First-principles data

PBEsol+DMFT gives Ba2CaRuO6 [Fm-3m] (remark: not the ground state) an electronic heat capacity coefficient γ of 52.52 mJ/(mol K²).
r2SCAN meta-GGA gives CsCl-type CaPd [Pm-3m] a vibrational entropy (50 K) of 14.8 J/(mol K), a vibrational entropy (100 K) of 36.4 J/(mol K), a vibrational entropy (200 K) of 66.0 J/(mol K), a vibrational entropy (298 K) of 85.0 J/(mol K), a vibrational entropy (600 K) of 119.2 J/(mol K) and a vibrational entropy (1000 K) of 144.6 J/(mol K).
PBEsol+DMFT gives VRu2Zn [Immm] an electronic heat capacity coefficient γ of 10.404 mJ/(mol K²).
r2SCAN+rVV10 predicts that Th3P4-type La3Te4 has an energy above hull of 1 meV/atom, a cohesive energy of 5.11 eV/atom, a states at Fermi level of 0.89 per eV per atom, an unenhanced Sommerfeld coefficient of 14.63 mJ/(mol K²), a density of 6.84 g/cm³ and a formation energy with spin-orbit coupling of -1.864 eV/atom.
r2SCAN meta-GGA predicts that Ni6GaAs [P4/mmm] has an energy above hull of 27 meV/atom, a cohesive energy of 4.43 eV/atom, a states at Fermi level of 0.55 per eV per atom, an unenhanced Sommerfeld coefficient of 10.32 mJ/(mol K²) and a density of 9.31 g/cm³.
r2SCAN meta-GGA predicts that CaTiNi2 [P4/mmm] has an energy above hull of 131 meV/atom, a cohesive energy of 4.22 eV/atom, a states at Fermi level of 0.69 per eV per atom, an unenhanced Sommerfeld coefficient of 6.48 mJ/(mol K²) and a density of 5.24 g/cm³.
r2SCAN+rVV10 predicts that C10H10CuN6O6 [P-1] has an isochoric heat capacity (50 K) of 86 J/(mol K), an isochoric heat capacity (100 K) of 168 J/(mol K), an isochoric heat capacity (200 K) of 264 J/(mol K), an isochoric heat capacity (298 K) of 346 J/(mol K), an isochoric heat capacity (600 K) of 544 J/(mol K) and an isochoric heat capacity (1000 K) of 667 J/(mol K).
r2SCAN+rVV10 gives amorphous Si60Al23Ca17 oxynitride with 59% N (remark: a learned potential made the glass) a vibrational entropy at 300 K of 1.54 k_B per atom and a zero-point energy of 98.8 meV/atom.
In experiments on KIO3 (P1), the heat capacity is 106.4 J/(mol K) (298 K). r2SCAN meta-GGA gives potassium iodate (KIO3) [R3c] an isochoric heat capacity (50 K) of 38.0 J/(mol K), an isochoric heat capacity (100 K) of 65.5 J/(mol K), an isochoric heat capacity (200 K) of 90.0 J/(mol K), an isochoric heat capacity (298 K) of 102.0 J/(mol K), an isochoric heat capacity (600 K) of 117.0 J/(mol K) and an isochoric heat capacity (1000 K) of 121.5 J/(mol K).
r2SCAN+rVV10 gives melt-quenched amorphous Te0.45Ge0.28S0.17Se0.1 (remark: a learned potential made the glass) a vibrational entropy at 300 K of 5.06 k_B per atom and a zero-point energy of 26.7 meV/atom.
r2SCAN meta-GGA gives Sr3Rh2Zn2 [Pbcm] an energy above hull of 34 meV/atom, a cohesive energy of 3.10 eV/atom, a states at Fermi level of 0.44 per eV per atom, an unenhanced Sommerfeld coefficient of 7.28 mJ/(mol K²) and a density of 5.75 g/cm³.
r2SCAN meta-GGA gives EuRu2GeAs [I4mm] an energy above hull of 0.0 meV/atom, a cohesive energy of 5.03 eV/atom, a states at Fermi level of 0.62 per eV per atom, an unenhanced Sommerfeld coefficient of 7.35 mJ/(mol K²) and a density of 9.04 g/cm³.
r2SCAN meta-GGA gives Cu7Ag [P4/mmm] an isochoric heat capacity (50 K) of 54.4 J/(mol K), an isochoric heat capacity (100 K) of 130.4 J/(mol K), an isochoric heat capacity (200 K) of 177.6 J/(mol K), an isochoric heat capacity (298 K) of 188.8 J/(mol K), an isochoric heat capacity (600 K) of 196.8 J/(mol K) and an isochoric heat capacity (1000 K) of 198.4 J/(mol K).
PBEsol+DMFT predicts that the Co4PtNi(11-20) surface [P6/mmm] (8.0-Å-thick slab) has an electronic heat capacity coefficient γ of 215.16 mJ/(mol K²).
r2SCAN meta-GGA predicts that Sc2SbAs [R-3m] has an entropy at 298.15 K of 130.84 J/(mol K).
r2SCAN+rVV10 predicts that melt-quenched amorphous silicon calcium oxynitride (Si0.76Ca0.24O0.67N0.726) (remark: a learned potential made the glass) has a vibrational entropy at 300 K of 1.64 k_B per atom and a zero-point energy of 98.6 meV/atom.